compound  symmetry  functional  volume [Å³ per atom]
Hf4TiMo  Amm2  HSE06  20.6
Cd31GeSe24S8  Cm  HSEsol  27.1